Compound  Space group  Method  Result
Ga2Al3As5  R3m  GFN1-xTB (tight binding)  cell volume V (hexagonal axes) 677.5 Å³; number of atoms in the cell 30; volume per atom 22.58 Å³
triclinic Cd1 P2 Sb2 Zn1  P1  r2SCAN+SOC  cell volume 149.6 Å³; number of atoms in the cell 6
tetragonal Al2 In2 P1 Sb3  P$\bar{4}$m2  LDA  unit-cell volume (8 atoms) 228.7 Å³; volume per atom 28.59 Å³
cubic Ba1 H6 Ir1 Na1  F$\bar{4}$3m  revTPSS  conventional cell volume 464.6 Å³; number of formula units Z 4; volume per atom 12.91 Å³
monoclinic Al3 As2 In1 Sb2  Cm  PBEsol  unit-cell volume 434.1 Å³; number of formula units Z 2
rhombohedral C2 Mo1 Ti1  R3m  PBEsol  unit cell volume (hexagonal axes, Z = 3) 120.8 Å³
orthorhombic Cu1 La1 Ni4  Cmmm  r2SCAN  cell volume V 170.3 Å³; number of atoms in the cell 12; volume per atom 14.19 Å³
tetragonal Ca1 Co1 Fe1 Ge2  I$\bar{4}$m2  r2SCAN  cell volume 167.7 Å³; number of formula units Z 2; volume per atom 16.77 Å³
cubic Cu5 U1  F$\bar{4}$3m  HSE06  conventional cell volume (Z = 4) 343.1 Å³
rhombohedral Bi4 Se1  R$\bar{3}$m  r2SCAN+D4  unit-cell volume (hexagonal axes) 3062 Å³; number of formula units Z 18
monoclinic Al1 As1 Ga1 In4 P5  Cm  PET-OMAD-S (machine-learned potential)  unit cell volume 576.5 Å³; number of formula units Z 2
SnGeSe2  R3m  HSE06+D3  unit-cell volume (hexagonal axes) 299.6 Å³; number of formula units Z 3; volume per atom 24.97 Å³
GaAl4P5  Imm2  r2SCAN  cell volume 410.0 Å³; number of formula units Z 2
tetragonal Co4 Mn1  I4/m  r2SCAN  unit cell volume 114.5 Å³; number of formula units Z 2
rhombohedral Cs1 Er1 S2  R$\bar{3}$m  PBEsol  unit-cell volume (hexagonal axes, Z = 3) 332.5 Å³
Pb2SnGeCl8  Pm  PBE  unit cell volume 363.9 Å³; number of formula units Z 1